Calculated properties

Zr3Pd3Sb4 (I-43d)
functional: r2SCAN
mean phonon frequency (Zr): 128 cm-1
mean phonon frequency (Pd): 146 cm-1
mean phonon frequency (Sb): 131 cm-1

NiGa2Se4 (P-3m1)
functional: r²SCAN+rVV10
mean phonon frequency (Ni): 164 cm-1
mean phonon frequency (Ga): 176 cm-1
mean phonon frequency (Se): 157 cm-1

MgCd3Te4 (P-43m)
functional: r²SCAN+rVV10
mean phonon frequency (Mg): 229 cm-1
mean phonon frequency (Cd): 95 cm-1
mean phonon frequency (Te): 104 cm-1

Ca2VO4 (I-42d)
functional: r²SCAN+U
mean phonon frequency (Ca): 224 cm-1
mean phonon frequency (V): 339 cm-1
mean phonon frequency (O): 404 cm-1